Calculated properties

| crystal | symmetry | method | result |
|---|---|---|---|
| alpha-BeH2 | Ibam | vdW-DF-cx | unit-cell volume (36 atoms) 275.4 Å³ |
| Sr3La2O5Te | P4/mmm | LDA | unit cell volume (Z = 1) 233.0 Å³ |
| W11TeO36 | P4mm | HSE | unit cell volume 659.0 Å³; number of formula units Z 1; volume per atom 13.73 Å³ |
| Cs2RbTaS2Se2 | Fmm2 | LDA | volume of the unit cell 1087 Å³; number of atoms in the cell 32 |
| InAlPSb | Pmc21 | LDA | cell volume V 210.3 Å³; number of formula units Z 2 |
| AgAlSiO4 | I-4 | r²SCAN | volume of the unit cell (Z = 2) 189.8 Å³ |
| lead tin titanium oxide (Pb3SnTi2O9) | P4mm | GGA-PBEsol | cell volume V (Z = 1) 193.3 Å³ |
| ZrGe (zirconium monogermanide) | Fm-3m | LDA | cell volume V (Z = 4) 154.2 Å³ |
| iridium nitride (Ir4N) | Pm-3m | mBEEF | cell volume V (Z = 1) 63.86 Å³ |
| Ru-Zn-Ga-Al compound Ru3ZnGaAl3 | P4mm | r²SCAN | conventional cell volume 109.1 Å³; number of atoms in the cell 8 |
| RbPSe3 | Immm | GGA-PBEsol | volume of the unit cell (20 atoms) 591.7 Å³ |
| lutetium copper sulfide (LuCu3S3) | R-3 | HSE | unit cell volume (hexagonal axes, Z = 6) 732.9 Å³ |